Within r2SCAN, the (100) surface plane of calcium orthogermanate (Ca2GeO4) [P21/c, No. 14] is found to have a surface energy of 0.83 J/m2.

Within r2SCAN+rVV10, the (100) surface plane of rocksalt yttrium antimonide is found to have a surface energy of 0.74 J/m2.